{"compound": "InN2Ti", "space_group": "P3", "method": "r2SCAN meta-GGA", "unit cell volume (80 atoms) [Å³]": 1027}
{"compound": "N4VW3", "space_group": "Pm", "method": "PET-MAD-S 1.6 (machine-learned potential)", "unit cell volume (Z = 1) [Å³]": 90.36, "volume per atom [Å³]": 11.30}
{"compound": "AlAuTa", "space_group": "P-62m", "method": "r2SCAN meta-GGA", "unit cell volume [Å³]": 151.4, "number of formula units Z": 3, "volume per atom [Å³]": 16.82}
{"compound": "Cd2S3SeZn2", "space_group": "R3m", "method": "DFT (PBEsol)", "unit cell volume (hexagonal axes) [Å³]": 544.5, "number of formula units Z": 3, "volume per atom [Å³]": 22.69}
{"compound": "Ge2MgO6Zn", "space_group": "R3", "method": "rigid-ion Morse (force field)", "unit cell volume (hexagonal axes, 30 atoms) [Å³]": 294.8}
{"compound": "Cd3Te4Zn", "space_group": "Amm2", "method": "HSE06 hybrid DFT", "unit cell volume [Å³]": 539.2, "number of formula units Z": 2, "volume per atom [Å³]": 33.70}
{"compound": "Lu5Ga3O12", "space_group": "P-1", "method": "HSE06 hybrid DFT", "unit cell volume (20 atoms) [Å³]": 227.4, "volume per atom [Å³]": 11.37}
{"compound": "La3OSn", "space_group": "Pm-3m", "method": "DFT (PBEsol)", "unit cell volume (Z = 1) [Å³]": 124.2}
{"compound": "LiNi2Si", "space_group": "Fm-3m", "method": "r2SCAN+rVV10", "unit cell volume (16 atoms) [Å³]": 163.9}
{"compound": "MoPt3", "space_group": "R-3m", "method": "DFT (PBEsol)", "unit cell volume (hexagonal axes, Z = 3) [Å³]": 180.2}
{"compound": "ZrInAl2", "space_group": "P4/mmm", "method": "r2SCAN meta-GGA", "unit cell volume (4 atoms) [Å³]": 74.97}
{"compound": "Cu3O4Pd", "space_group": "Cmmm", "method": "r2SCAN+U+rVV10", "unit cell volume [Å³]": 177.8, "number of atoms in the cell": 16, "volume per atom [Å³]": 11.11}
{"compound": "Na3TaS2Se2", "space_group": "Fmm2", "method": "DFT (PBEsol)", "unit cell volume [Å³]": 764.0, "number of formula units Z": 4, "volume per atom [Å³]": 23.88}
{"compound": "Ba2N2Te", "space_group": "C2/m", "method": "r2SCAN meta-GGA", "unit cell volume (10 atoms) [Å³]": 279.9}
{"compound": "Au2Pt3", "space_group": "R-3m", "method": "r2SCAN meta-GGA", "unit cell volume (hexagonal axes, Z = 3) [Å³]": 241.5, "volume per atom [Å³]": 16.10}
{"compound": "Nb8Pb", "space_group": "I4/mmm", "method": "DFT (PBEsol)", "unit cell volume (Z = 2) [Å³]": 328.2}
{"compound": "F6InSb", "space_group": "C2/m", "method": "DFT (PBEsol)", "unit cell volume [Å³]": 288.7, "number of formula units Z": 2}
{"compound": "Li2Na2SSe3", "space_group": "P3m1", "method": "revPBE", "unit cell volume [Å³]": 189.6, "number of atoms in the cell": 8}
{"compound": "Co5Rh", "space_group": "P-62m", "method": "DFT (PBEsol)", "unit cell volume (Z = 1) [Å³]": 66.31}
{"compound": "KO3P", "space_group": "P21/c", "method": "r2SCAN meta-GGA", "unit cell volume (Z = 12) [Å³]": 953.4, "volume per atom [Å³]": 15.89}
{"compound": "CuNb16Pt", "space_group": "Cmmm", "method": "r2SCAN+D3(BJ)", "unit cell volume (36 atoms) [Å³]": 618.8, "volume per atom [Å³]": 17.19}
{"compound": "LiMnS8Sc4", "space_group": "Cm", "method": "r2SCAN meta-GGA", "unit cell volume [Å³]": 594.2, "number of atoms in the cell": 28}
{"compound": "As2Na2Pd", "space_group": "Cmcm", "method": "DFT (PBE)", "unit cell volume [Å³]": 468.4, "number of atoms in the cell": 20, "volume per atom [Å³]": 23.42}
{"compound": "Ca2CuO3", "space_group": "Immm", "method": "DFT (PBEsol)", "unit cell volume [Å³]": 147.3, "number of formula units Z": 2, "volume per atom [Å³]": 12.27}
{"compound": "In7GaAsSb7", "space_group": "Cm", "method": "r2SCAN meta-GGA", "unit cell volume [Å³]": 1072, "number of formula units Z": 2}
{"compound": "IrPt", "space_group": "R-3m", "method": "r2SCAN meta-GGA", "unit cell volume (hexagonal axes) [Å³]": 177.0, "number of formula units Z": 6, "volume per atom [Å³]": 14.75}
{"compound": "AuCaIn2", "space_group": "Cmcm", "method": "DFT (PBEsol)", "unit cell volume [Å³]": 369.2, "number of atoms in the cell": 16, "volume per atom [Å³]": 23.08}
{"compound": "1T-HfSe2", "space_group": "P-3m1", "method": "PET-MAD-S 1.6+D3(BJ) (machine-learned potential)", "unit cell volume [Å³]": 75.27, "number of atoms in the cell": 3, "volume per atom [Å³]": 25.09}
{"compound": "D022 MoNi3", "method": "rSCAN", "unit cell volume (8 atoms) [Å³]": 92.22}
{"compound": "GeO2", "space_group": "C2", "method": "rigid-ion Morse (force field)", "unit cell volume (24 atoms) [Å³]": 536.9}
{"compound": "In5N2PSb2", "space_group": "Cm", "method": "r2SCAN meta-GGA", "unit cell volume [Å³]": 477.9, "number of formula units Z": 2}
{"compound": "Mo2PtRh", "space_group": "Cmmm", "method": "SevenNet-l3i5 (machine-learned potential)", "unit cell volume (Z = 2) [Å³]": 122.0}